Q: What does PET-OMat-S (machine-learned potential) give for La3Pb (space group No. 221)?
A: The unit cell volume (4 atoms) is 131.2 Å³.

Q: What does LAK give for PbTiO2S (space group No. 123)?
A: The unit-cell volume (Z = 1) is 79.28 Å³.

Q: What does PBEsol give for Ag10InSn (space group No. 12)?
A: The conventional cell volume is 420.1 Å³, the number of atoms in the cell is 24 and the volume per atom is 17.50 Å³.

Q: What does HSE06 give for YLuPt2In4 (space group Amm2)?
A: The cell volume (Z = 2) is 347.8 Å³.

Task: estimate the SevenNet-0 (machine-learned potential) result for KY2F7 (space group No. 65).
Answer: volume of the unit cell (20 atoms) 353.8 Å³

Q: What does PET-OMat-S (machine-learned potential) give for RbTlTe (space group No. 62)?
A: The conventional cell volume is 544.1 Å³ and the number of atoms in the cell is 12.

Q: What does r2SCAN+U give for LiVSiO4 (space group No. 91)?
A: The cell volume V is 255.4 Å³, the number of formula units Z is 4 and the volume per atom is 9.120 Å³.

Task: estimate the PET-OMat-S (machine-learned potential) result for In3Se2S2 (space group No. 12).
Answer: cell volume V 348.6 Å³ and number of formula units Z 2